* Np2Br3Cl3 [P-6]: r2SCAN+rVV10 cell volume (8 atoms) 218.2 Å³, volume per atom 27.28 Å³
* In2SnBr2I2 [C2/m, #12]: PBEsol cell volume (Z = 2) 501.4 Å³
* HfTiMo2Si4 [Pm, #6]: PBEsol cell volume (8 atoms) 117.6 Å³
* CoS [P-3m1, #164]: r2SCAN+rVV10 cell volume (4 atoms) 66.32 Å³
* Mg3CdO4 [P4/nmm, #129]: HSE06 cell volume 168.2 Å³, number of formula units Z 2
* SrAu2Al3 [P6/mmm, #191]: MS-B86bl cell volume 120.9 Å³, number of atoms in the cell 6
* Ga3AlO6 [R3, #146]: MACE-MPA-0 (machine-learned potential) cell volume (hexagonal axes) 289.0 Å³, number of formula units Z 3, volume per atom 9.634 Å³
* BaSrSbCl [P4/mmm, #123]: PBEsol cell volume 141.7 Å³, number of atoms in the cell 4, volume per atom 35.41 Å³
* NpPd2Sb [Pnma, #62]: r2SCAN+rVV10 cell volume (16 atoms) 325.1 Å³
* Sr2TiRuO6 [I4/m]: MACE-MPA-0 (machine-learned potential) cell volume (20 atoms) 249.4 Å³
* NbN [Pm-3m]: r2SCAN cell volume (Z = 3) 76.44 Å³, volume per atom 12.74 Å³
* ZnSeCl [P21/m]: PBE+D3(BJ) cell volume (Z = 2) 130.6 Å³
* InSb3Te6 [Cm, #8]: PBE+D3 cell volume 651.4 Å³, number of atoms in the cell 20
* MoRu [P4/nmm, #129]: PBEsol cell volume (Z = 2) 58.71 Å³, volume per atom 14.68 Å³
* geikielite (MgTiO3) [R-3]: revPBE+D3 cell volume (hexagonal axes, 30 atoms) 307.2 Å³
* HfSnO4 [P2_12_12, #18]: HSE06 cell volume (12 atoms) 144.5 Å³
* BiW3O9 [Cmcm, #63]: r2SCAN cell volume (Z = 4) 727.0 Å³
* rhombohedral EuOF: r2SCAN cell volume (hexagonal axes) 252.7 Å³, number of atoms in the cell 18, volume per atom 14.04 Å³
* PdNi2Sn4 [R-3m, #166]: MACE-MPA-0 (machine-learned potential) cell volume (hexagonal axes) 416.6 Å³, number of formula units Z 3
* PtCu2Ti [F-43m, #216]: PBE cell volume (Z = 4) 226.1 Å³, volume per atom 14.13 Å³
* Hf2WNi [P4/mmm, #123]: HSEsol cell volume (Z = 1) 67.27 Å³, volume per atom 16.82 Å³
* Na2ReCl6 [P-1, #2]: r2SCAN+rVV10 cell volume (18 atoms) 418.5 Å³, volume per atom 23.25 Å³
* BiSnTe2 [Cmcm, #63]: r2SCAN+rVV10 cell volume (16 atoms) 509.3 Å³
* Mg2CuAg5 [Pbam]: r2SCAN cell volume (16 atoms) 267.5 Å³